Computed values

formula, symmetry, theory, result
Pt2Pd7, P-31m, r²SCAN, volume of the unit cell (Z = 1) 134.8 Å³
AlLuB4, Cmmm, r²SCAN, cell volume V 234.2 Å³; number of atoms in the cell 24
Mg2Ge2SbAs2P, C2, r²SCAN, unit cell volume (16 atoms) 407.3 Å³; volume per atom 25.46 Å³
MoNb4, I4/m, HSE, unit cell volume 173.1 Å³; number of formula units Z 2; volume per atom 17.31 Å³
Sc4W2Ge3C3, C2/c, r²SCAN, volume of the conventional unit cell (48 atoms) 717.1 Å³
CuZn2GaTe4, I-42m, Hartree-Fock, unit cell volume 508.4 Å³; number of atoms in the cell 16; volume per atom 31.78 Å³
VO2, Pnma, GGA-PBEsol, cell volume 187.0 Å³; number of formula units Z 4
SnNi, Pnma, MACE-MPA-0 (machine-learned potential), cell volume 136.1 Å³; number of atoms in the cell 8; volume per atom 17.02 Å³
PdFeHf2P2, P-4m2, B1WC, conventional cell volume (6 atoms) 95.67 Å³
HfMgO3, R-3, HSE06+D3, volume of the conventional unit cell (hexagonal axes) 336.0 Å³; number of atoms in the cell 30
GaInMn6Zr2Hf2, P2, r²SCAN, cell volume 414.7 Å³; number of formula units Z 2; volume per atom 17.28 Å³
MnTa2, I4/mmm, HSE, unit-cell volume (Z = 2) 93.26 Å³